First-principles data

Calculations on electrons in Nb2Ru3Si2 in R3m with HSE06+SOC yield a S at carrier concentration 1e+18 cm⁻³ and T = 600 K of -516 μV K⁻¹, a S at carrier concentration 1e+19 cm⁻³ and T = 600 K of -331 μV K⁻¹, a S at carrier concentration 1e+20 cm⁻³ and T = 600 K of -150 μV K⁻¹ and a S at carrier concentration 1e+21 cm⁻³ and T = 600 K of -42 μV K⁻¹.
With DFT (PBEsol), we obtain for tetragonal Ca2Cu2BiSb in P-4m2, tetragonal (superlattice with a 1 + 1 repeat) an elastic Debye temperature θ_D of 276.0 K.